At the r2SCAN+rVV10 level, RbAuTe4 in C2/c shows a per-atom electron population of the occupied Te(5p) states of 4.3 and a barycentre of the filled part of the Te 5p band referenced to the valence band edge E_v of -2.39 eV. According to r²SCAN, Ba2NiGa7 in P-4m2 has a per-atom electron population of the occupied Ba(5p) states of 5.9, an E_F-referenced center of mass of the occupied Ba 5p partial DOS of -13.43 eV, a per-atom electron population of the occupied Ni(3d) states of 8.9, an E_F-referenced center of mass of the occupied Ni 3d partial DOS of -1.33 eV, a per-atom electron population of the occupied Ga(4s) states of 1.1 and an E_F-referenced center of mass of the occupied Ga 4s partial DOS of -6.38 eV.